Simulation summary

Formula	Space group	Theory	Result
CuInSnS4	I-4	PET-OMAD-S+D3(BJ) (machine-learned potential)	conventional cell volume 303.9 Å³; number of formula units Z 2
ScAu4	C2/m	DFT (r2SCAN)	volume of the unit cell 177.1 Å³; number of formula units Z 2
CaZn2Al2Ge2	P-6m2	DFT (r2SCAN)	unit cell volume (Z = 2) 287.1 Å³; volume per atom 20.51 Å³
BaSrCoPdN	Imma	SG4	unit cell volume (Z = 4) 415.9 Å³